* Ta2Ni3S8 in Pbam, substitutional Ti on the Ta site (Ti_{Ta}), under the most favorable growth conditions for the defect: r2SCAN with HSE06 band edges E_form (E_F at midgap) 0.65 eV
* Ge4SeS3 in P-1, Se on the Ge site (Se_{Ge}), 2i, frac. coords. 0.24 0.86 0.37, growth conditions minimizing the defect's E_form: r2SCAN+rVV10 with HSE06 band edges (remark: further charges may be stable) E_form (E_F at midgap) 1.98 eV
* T2-MgAl2C2, interstitial C (C_{i}), under the most favorable growth conditions for the defect: r2SCAN with HSE06 band edges E_form (E_F at midgap) 3.87 eV
* β-SbO2 in C2/c, substitutional F on the O site (F_{O}), Wyckoff site 8f, x = 0.19, y = 0.45, z = 0.68, optimal growth conditions for forming this defect: r2SCAN with HSE06 band edges E_form (E_F at midgap) 0.13 eV
* brannerite-type ZnV2O6, interstitial O (O_{i}), under the most favorable growth conditions for the defect: r2SCAN with HSE06 band edges (remark: further charges may be stable) E_form (E_F at midgap) 2.47 eV
* Mg3ZnO4 in Cm, Zn vacancy (V_{Zn}), under the most favorable growth conditions for the defect: r2SCAN with HSE06 band edges E_form (E_F at midgap) 3.46 eV
* Sr5Ge2N6 in C2/c, substitutional La on the Sr site (La_{Sr}), Wyckoff position 8f (0.16, 0.41, 0.72), chemical potentials set by the host's decomposition products: r2SCAN with HSE06 band edges E_form (E_F at midgap) -0.02 eV
* CdZn4Te4S in Imm2, Cd vacancy (V_{Cd}), under the most favorable growth conditions for the defect: r2SCAN+rVV10 with HSE06 band edges (remark: further charges may be stable) E_form (E_F at midgap) 0.68 eV
* Ru2HfSi in Fm-3m, P on Si's site, in the growth that favours it most: r2SCAN with HSE06 band edges E_form (E_F at midgap) 1.72 eV
* KAg5S3 in P-62c, interstitial H, in the growth that favours it most: r2SCAN with HSE06 band edges E_form (E_F at midgap) 1.04 eV
* Ba2ZnO3 in C2/c, Ba vacancy (V_{Ba}), Wyckoff site 8f, x = 0.23, y = 0.21, z = 0.35, optimal growth conditions for forming this defect: r2SCAN with HSE06 band edges (remark: further charges may be stable) E_form (E_F at midgap) -0.12 eV
* HgGa4As4Se in R3m, Se on As's site, site 3a at 0 0 0.05, in the growth that favours it most: r2SCAN+rVV10 with HSE06 band edges E_form (E_F at midgap) 0.35 eV